First-principles data

W2MoCrN4 [P-6m2] by r2SCAN → conventional cell volume 76.50 Å³, number of formula units Z 1
Zr2Ni2P3 [C2/m] by r2SCAN → cell volume 421.4 Å³, number of formula units Z 4
Cr12PrC6 [R-3m, #166] by PBE → unit cell volume (hexagonal axes) 596.2 Å³, number of atoms in the cell 57
HgZnS2 [P3m1] by LDA → unit-cell volume 431.7 Å³, number of atoms in the cell 20